First-principles data

Task: estimate the r2SCAN result for Cu2O5Se [C2/m].
Answer: calculated volume deformation potential of the minimum direct band gap -1.18 eV, volume scaling exponent of the magnetic moment 0.07 and K 66.1 GPa

Q: What does r2SCAN give for α-B4LaO12Sc3?
A: The calculated volume deformation potential of the minimum direct band gap is -5.46 eV and the K is 146 GPa.